Q: What does optB88-vdW give for C15 NaPt2?
A: The conventional cell volume (Z = 8) is 438.7 Å³.